Computed values

With PBEsol, we obtain for Pb5Se2Te3 (space group R-3m) (remark: doubtful: it relaxed to a cell whose proportions differ from the given one's by over 8%) a conventional cell volume (hexagonal axes, 30 atoms) of 939.5 Å³.

Calculations on ZnBi$_2$Se$_4$ (zinc bismuth selenide) (space group R-3m, No. 166) with PET-MAD-S 1.6+D3(BJ) (machine-learned potential) yield a cell volume (hexagonal axes, Z = 3) of 535.0 Å³.

With r²SCAN+rVV10, we obtain for NbTe$_2$Se (space group P2$_1$/m, No. 11) a cell volume (8 atoms) of 211.8 Å³.

With r2SCAN, we obtain for RuAl$_7$ intermetallic (space group P4/mmm, No. 123) a unit cell volume of 120.5 Å³ and a number of formula units Z of 1.